- zirconium iridium nitride Zr₆IrN₄ (space group Cmcm): r2SCAN free-carrier plasma energy without interband screening 3.51 eV, unscreened plasma energy (minimum over polarisation directions) 2.24 eV, lowest volume plasmon energy Ep 15.09 eV, Q_LSP (−ε′/ε″) at 633 nm 0.43, fraction of incident sunlight absorbed by an opaque specimen 38 %, luminous transmittance T_lum for a 10 nm thin film 31 %